{"compound": "niobium tungsten boride (NbWB)", "space_group": "Cmcm", "method": "DFT-PBEsol", "density [g/cm^3]": 12.53, "decomposition energy (negative if stable) [meV atom⁻¹]": 18, "DOS(EF) [per eV per atom]": 0.31}
{"compound": "MnPd2", "space_group": "Pnma", "method": "DFT-r2SCAN", "density [g/cm^3]": 9.96, "decomposition energy (negative if stable) [meV atom⁻¹]": -13, "cohesive energy of the solid [eV/atom]": 4.26, "DOS(EF) [per eV per atom]": 0.20}